DFT results

PrRhSn (P-62m, no. 189) by r²SCAN => mean Pr Bader volume 20.4 Å^3, mean Rh Bader volume 23.6 Å^3, mean Sn Bader volume 23.7 Å^3
Y4AuS2 (Cmcm, no. 63) by r²SCAN => CIELAB lightness L* 68, CIE 1976 a* coordinate 2, b* value 5, CIELAB chroma 5
GaSiPN4 (R3, no. 146) by HSE06 => computed direct band gap 5.90 eV
glassy Se-Ge-Sb (35 at.% Ge and 14 at.% Sb, balance Se) by r2SCAN with HSE06's shift (remark: a learned potential made the glass) => refractive index at a wavelength of 1550 nm 3.475
BaSrO2 (R-3m), K on Ba's site by r2SCAN with HSE06 band edges (remark: further charges may be stable) => number of unpaired electrons per defect of charge 0 1, number of unpaired electrons per defect of charge -1 0.00
AlSiAsS (P3m1, no. 156) by r2SCAN+SOC => SOC-induced valence-band spin splitting 0.00 meV, magnitude of the conduction-band spin splitting 0.00 meV, spin-splitting parameter α of the conduction band 0.05 eV Å
CaY2S4 (Pnma, no. 62) by r²SCAN => ΔE_hull 0.0 meV per atom, cohesive energy Ec 5.59 eV atom⁻¹, theoretical density 3.46 g/cm^3; vs experimental value: density 3.48 g/cm³ (Yb3S4 type, low-temperature modification, X-ray)
AgCuIn2Te2Se2 (C2, no. 5), point defect Cl(i) by r2SCAN+rVV10, against HSE06's band edges => acceptor ionisation energy (EA − EV) 0.54 eV, depth of the deepest CTL from the closest band edge 0.24 eV